Calculated properties

Calculations on SrCa3Au4 (P3m1, no. 156) with hybrid DFT (HSE06) yield a unit cell volume of 248.8 Å³ and a number of formula units Z of 1. With DFT-PBEsol, we obtain for MgScIr2Ga2 (P-3m1, no. 164) a volume of the conventional unit cell (6 atoms) of 92.49 Å³. Calculations on SbI3Br2Cl6 (P-1, no. 2) with r²SCAN+D4 yield a cell volume V of 406.2 Å³ and a number of formula units Z of 1. Calculations on MgCdZn (Imma, no. 74) with DFT (r2SCAN) yield a cell volume of 228.8 Å³ and a number of formula units Z of 4. Calculations on BiCdO2Br (I4mm, no. 107) with r²SCAN+rVV10 yield a unit cell volume of 187.4 Å³ and a number of atoms in the cell of 10. Calculations on CsLiMoSe4 (F-43m, no. 216) with DFT-PBEsol yield a unit cell volume (28 atoms) of 1284 Å³ and a volume per atom of 45.85 Å³. With BLYP, we obtain for cubic Laves phase YIr2 a unit cell volume of 455.3 Å³ and a number of atoms in the cell of 24. With r²SCAN+rVV10, we obtain for Y2AgTe (Cmcm, no. 63) a unit cell volume of 430.6 Å³, a number of atoms in the cell of 16 and a volume per atom of 26.91 Å³. With DFT (r2SCAN), we obtain for CaO (calcium oxide) (P42/mnm, no. 136) a conventional cell volume (8 atoms) of 146.5 Å³ and a volume per atom of 18.31 Å³. Calculations on corundum-type Mg4Nb2O9 with hybrid DFT (HSE06) yield a volume of the unit cell (Z = 2) of 324.6 Å³. With DFT (r2SCAN), we obtain for Ca5VO6 (C2/m) a cell volume V of 312.2 Å³, a number of formula units Z of 2 and a volume per atom of 13.01 Å³. With PET-MAD-S 1.6+D3(BJ) (machine-learned potential), we obtain for ordered Hg0.25Zn0.75S (R3m, no. 160) a unit-cell volume (hexagonal axes) of 497.4 Å³ and a number of atoms in the cell of 24. With DFT (r2SCAN), we obtain for RbZnP (P63/mmc, no. 194) a volume of the unit cell (6 atoms) of 156.7 Å³ and a volume per atom of 26.11 Å³. With PBE+U, we obtain for EuMn2Zn10 (Cmcm, no. 63) a cell volume V of 857.0 Å³ and a number of atoms in the cell of 52. Calculations on cubic antiperovskite Ca3NBi with DFT-PBE yield a cell volume (5 atoms) of 119.2 Å³ and a volume per atom of 23.84 Å³. Calculations on La2Ag6AlGa3 (P-6m2, no. 187) with vdW-DF-cx yield a volume of the conventional unit cell of 243.1 Å³ and a number of formula units Z of 1.